Q: What does r²SCAN give for Cr3Si-type RhNb3?
A: The linear CTE α_avg (300 K) is 5.628 10⁻⁶/K, the Grüneisen parameter at room temperature is 1.542, the Cp at room temperature is 97.28 J/(mol K) and the absolute entropy at 298.15 K is 132.40 J/(mol K).

Task: estimate the r²SCAN result for Rh2O3 (R-3c).
Answer: CV at 50 K 6.5 J/(mol K), CV at 100 K 26.5 J/(mol K), CV at 200 K 65.0 J/(mol K), CV at 298 K 89.0 J/(mol K), CV at 600 K 113.5 J/(mol K) and CV at 1000 K 120.5 J/(mol K)
Experimentally, Rh2O3 (R-3c) has a heat capacity of 104.1 J/(mol K) (298 K).

Task: estimate the r²SCAN result for cubic RbTe2O6 (Fd-3m).
Answer: energy above the ground-state hull 13 meV per atom, cohesive energy Ec 3.74 eV atom⁻¹, D(EF) 0.04 per eV per atom, bare Sommerfeld coefficient 0.72 mJ/(mol K²), calculated density 5.15 g/cm³ and spin-orbit-corrected formation energy per atom -1.242 eV atom⁻¹

Task: estimate the PBEsol+DMFT result for HfPdGe (P-6m2).
Answer: electronic specific heat coefficient Cel/T 2.754 mJ/(mol K²)